First-principles data

| Compound | Symmetry | Functional | Width of the energy range where the principal components of Re ε differ in sign [eV] | Interband ε2 averaged over 800–2500 nm |
|---|---|---|---|---|
| Mg3Pt12Al intermetallic | P4/mmm | r²SCAN | 0.00 | 36 |
| Sc4Pd3Sn | R-3m | r²SCAN | 0.00 | 28 |
| CaHgPb intermetallic | P63/mmc | r²SCAN | 0.01 | 33 |
| MgGa2Al2 intermetallic | C2/c | r²SCAN | 0.00 | 108 |
| Mg6AgAu intermetallic | P-6m2 | r²SCAN | 0.00 | 41 |
| FeNi2 intermetallic | Immm | r²SCAN | 0.00 | 24 |
| Y2Mg3Pd2 intermetallic | C2/m | r²SCAN | 0.00 | 42 |
| CaIrZnSi2 (calcium iridium zinc silicide) | I-4m2 | r²SCAN | 0.00 | 32 |
| MgNiP (magnesium nickel phosphide) | P-62m | r²SCAN | 0.00 | 14 |
| La2Au3Ga5 intermetallic | Ibam | r²SCAN | 0.00 | 33 |
| V4IrGaC2 (vanadium iridium gallium carbide) | P-6m2 | r²SCAN | 0.00 | 48 |
| LaPt4In intermetallic | Cmmm | r²SCAN | 0.00 | 38 |
| HoRhIn intermetallic | P-62m | r²SCAN | 0.00 | 47 |
| Y3Mg3Rh2Al intermetallic | P-62m | r²SCAN | 0.00 | 38 |
| RbPtSi | Cmce | r²SCAN | 0.22 | 22 |
| Zn4In2Ga5 intermetallic | C2/m | r²SCAN | 0.00 | 95 |